First-principles data

DFT (r2SCAN) gives RbHo2Cu3S5 in Cmcm a number of electrons in occupied 4p states per Rb atom of 6.0, a VBM-referenced center of mass of the occupied Rb 4p partial DOS of -11.04 eV, a number of electrons in occupied 5d states per Ho atom of 2.0, a number of electrons in occupied 3d states per Cu atom of 9.7, a VBM-referenced center of mass of the occupied Cu 3d partial DOS of -1.93 eV and a number of electrons in occupied 3p states per S atom of 4.9.

r2SCAN+rVV10 gives Tl3Bi2I9 in P21/c a number of electrons in occupied 6s states per Tl atom of 2.0, a VBM-referenced center of mass of the occupied Tl 6s partial DOS of -3.83 eV, a number of electrons in occupied 6p states per Tl atom of 1.0, a number of electrons in occupied 6s states per Bi atom of 2.0, a VBM-referenced center of mass of the occupied Bi 6s partial DOS of -10.23 eV and a number of electrons in occupied 6p states per Bi atom of 2.3.

DFT (r2SCAN) predicts that NiPd2Sb6 in P-31m has a number of electrons in occupied 3d states per Ni atom of 8.9, a band center ε_3d − E_F of occupied Ni states of -2.20 eV, a number of electrons in occupied 4d states per Pd atom of 9.2, a band center ε_4d − E_F of occupied Pd states of -3.88 eV, a number of electrons in occupied 5s states per Sb atom of 1.7 and a band center ε_5s − E_F of occupied Sb states of -9.33 eV.

r2SCAN+rVV10 predicts that C18H11ClN2S in P-1 has a number of electrons in occupied 3p states per S atom of 3.9, a VBM-referenced center of mass of the occupied S 3p partial DOS of -2.58 eV, a number of electrons in occupied 3p states per Cl atom of 5.1 and a VBM-referenced center of mass of the occupied Cl 3p partial DOS of -3.26 eV.

r2SCAN+rVV10 predicts that the bismuth gold oxide BiAuO3 in Pnma has a number of electrons in occupied 2p states per O atom of 4.9 and a VBM-referenced center of mass of the occupied O 2p partial DOS of -3.22 eV.

r2SCAN+rVV10 gives the lanthanum magnesium antimonide La2MgSb2 in P4/mbm a number of electrons in occupied 5p states per Sb atom of 3.8 and a band center ε_5p − E_F of occupied Sb states of -2.61 eV.

r2SCAN+rVV10 predicts that Bi2Y4AsP in P2/m has a number of electrons in occupied 4d states per Y atom of 2.0, a number of electrons in occupied 6s states per Bi atom of 1.6, a band center ε_6s − E_F of occupied Bi states of -10.65 eV, a number of electrons in occupied 6p states per Bi atom of 3.8, a band center ε_6p − E_F of occupied Bi states of -2.06 eV and a number of electrons in occupied 4s states per As atom of 1.5.

DFT (r2SCAN) predicts that intermetallic Sc4PdAl3 in P4/mmm has a number of electrons in occupied 3d states per Sc atom of 1.9, a band center ε_3d − E_F of occupied Sc states of -2.02 eV, a number of electrons in occupied 4d states per Pd atom of 9.2, a band center ε_4d − E_F of occupied Pd states of -3.73 eV, a number of electrons in occupied 3p states per Al atom of 2.4 and a band center ε_3p − E_F of occupied Al states of -2.70 eV.

r2SCAN+U gives the potassium copper chromium chloride K3Cu2CrCl9 in C2/m a number of electrons in occupied 3p states per Cl atom of 5.6 and a band center ε_3p − E_F of occupied Cl states of -2.37 eV.

r2SCAN+rVV10 predicts that SrHfAs2 in R3m has a number of electrons in occupied 5d states per Hf atom of 2.7, a number of electrons in occupied 4s states per As atom of 1.6, a band center ε_4s − E_F of occupied As states of -10.60 eV, a number of electrons in occupied 4p states per As atom of 4.2 and a band center ε_4p − E_F of occupied As states of -2.55 eV.

DFT (r2SCAN) gives the lanthanum iridium aluminum silicide La2Ir3AlSi4 in P-4m2 a number of electrons in occupied 3p states per Al atom of 2.2, a band center ε_3p − E_F of occupied Al states of -4.42 eV, a number of electrons in occupied 3p states per Si atom of 2.8 and a band center ε_3p − E_F of occupied Si states of -3.76 eV.

r2SCAN+U predicts that the barium chromium plutonium oxide Ba3CrPu2O9 in P3m1 has a number of electrons in occupied 5f states per Pu atom of 4.8, a VBM-referenced center of mass of the occupied Pu 5f partial DOS of -1.67 eV, a number of electrons in occupied 2p states per O atom of 4.9 and a VBM-referenced center of mass of the occupied O 2p partial DOS of -2.66 eV.